{"compound": "Bi4Sb2Se3", "space_group": "P-3m1, trigonal", "method": "TASK", "effective mass of electrons [m0]": 0.12}
{"compound": "WCoP8", "space_group": "P-31c, trigonal", "method": "r2SCAN meta-GGA", "stiffness matrix element C11 [GPa]": 323, "stiffness matrix element C12 [GPa]": 73.0, "stiffness matrix element C13 [GPa]": 76.4, "stiffness matrix element C33 [GPa]": 343, "stiffness matrix element C44 [GPa]": 134, "stiffness matrix element C15 [GPa]": 22.3}